Calculated properties

When MgCd2S3 (Cmc21, No. 36) is calculated with r2SCAN, the lattice thermal conductivity in its best direction at 300 K by the Boltzmann equation in r2SCAN is 7.42 W/(m K). We ran PBEsol on half-Heusler MnCoTe (uniaxially strained by -3% along [111]) and found that its lowest optical phonon at the zone centre (negative if imaginary) is 187.8 cm⁻¹. When Eu2NH (R-3m) is calculated with r2SCAN, the nearest neighbours (Eu–N) is 2.50 Å and the nearest neighbours (Eu–H) is 2.67 Å. We ran r2SCAN on HfTiZn6 (P4/mmm, No. 123) and found that its elastic constant (C11) is 139 GPa, its elastic constant (C12) is 91.2 GPa, its elastic constant (C13) is 103 GPa, its elastic constant (C33) is 125 GPa, its elastic constant (C44) is 82.9 GPa and its elastic constant (C66) is 81.7 GPa. When tetradymite (Bi14Te13S8) is calculated with r2SCAN+rVV10, the hole mass (in the ab plane) is 0.36 m_e and the hole mass (along c) is 0.41 m_e. We ran r2SCAN on the (2 1 1) facet of TaMoB (P4/mbm, No. 127) and found that its surface energy is 3.27 J/m². We ran r2SCAN on Ba2ScSbO6 (Fm-3m, No. 225) (600 K) and found that its frequency below which heat is carried (50%) is 71 cm-1 and its frequency below which heat is carried (90%) is 267 cm-1. When CoRhAsO6 (P-31c, No. 163) is calculated with r2SCAN+U, the bulk over shear modulus is 1.89, the longitudinal sound speed is 6.74 km/s, the transverse sound speed is 3.76 km/s, the mean sound speed is 4.18 km/s, the Debye temperature is 574 K and the minimum lattice thermal conductivity is 1.7 W/(m K). We ran r2SCAN on Ti5GaSi2 (I4/mcm, No. 140) and found that its log moment slope with log volume is 2.55 and its hydrostatic bulk modulus is 128 GPa. When YScIr (Pnma, No. 62) is calculated with r2SCAN, the electrons per atom (filled shells, Y 4d) is 2.0, the band centre from the Fermi level (filled shells, Y 4d) is -2.23 eV, the electrons per atom (filled shells, Sc 3d) is 1.8, the band centre from the Fermi level (filled shells, Sc 3d) is -2.18 eV, the electrons per atom (filled shells, Ir 5d) is 8.2 and the band centre from the Fermi level (filled shells, Ir 5d) is -2.80 eV. We ran r2SCAN on VRu2Rh5 (Fmm2, No. 42) and found that its interband ε2 (3 eV) is 26 and its interband ε2 (5 eV) is 7.2. When YBiO3 (R3c, No. 161) is calculated with G₀W₀@r2SCAN (with r2SCAN's spin-orbit coupling added), the calculated least direct gap by G0W0 with spin-orbit coupling is 4.80 eV and the calculated excess of the least direct gap over the band gap by G0W0 with spin-orbit coupling is 0.23 eV. We ran HSE06 + SOC on InGa7Sb8 (F-43m, No. 216) and found that its undoped Seebeck coefficient (300 K) is -527 μV/K, its undoped Seebeck coefficient (600 K) is -248 μV/K and its undoped Seebeck coefficient (900 K) is -177 μV/K. We ran r2SCAN on K2MgZnF6 (P4/mmm, No. 123) and found that its mean Bader charge (K) is 0.89 e, its mean Bader charge (Mg) is 1.79 e, its mean Bader charge (Zn) is 1.52 e and its mean Bader charge (F) is -0.85 e. When ZnHgSe2 (Cm, No. 8) (uniaxial [001] strain of +2%, laterally clamped) is calculated with r2SCAN, the lowest optical phonon at the zone centre (negative if imaginary) is 18.41 cm⁻¹. When BaHCl(001) [P4/nmm] covered by Ca4As2O(001) [I4/mmm] is calculated with r2SCAN+rVV10, the work of separation is 0.82 J/m², the shortest distance across is 2.68 Å and the interface dipole is -0.73 eV.